Task: estimate the r2SCAN + spin-orbit coupling result for CoNi8 (space group I4/mmm).
Answer: spin magnetization 0.94 T

Q: What does r2SCAN meta-GGA give for Vac_Zn× in Zn8Se7S (space group F-43m) (site 16e at 0.13 0.13 0.13, Zn-rich)?
A: The E_f is 3.8 eV.

Q: What does HSE12 give for the Zr-Au-Ga compound Zr6AuGa (space group Pm-3)?
A: The DOS within ~0.4 eV of EF is 0.596 states/eV per atom.

Task: estimate the r2SCAN and r2SCAN+rVV10 result for magnesium mercury selenide (MgHgSe2) (space group R3m).
Answer: high-frequency dielectric constant 7.18, ionic dielectric constant 5.72, refractive index 2.68, birefringence 0.187, optical reflectivity at photon energies below Eg 0.208 and optical polarizability 17.7 Å³ per formula unit